According to DFT-r2SCAN, Co₅Al₄Si [P4/mmm] has a mean ε2 of the transitions between bands from 800 to 2500 nm of 20.7, a mean absorption of a small sphere in water from 700 to 1350 nm of 8.7 μm² per μm³ and a mean absorption of a small sphere in water from 400 to 700 nm of 18.1 μm² per μm³.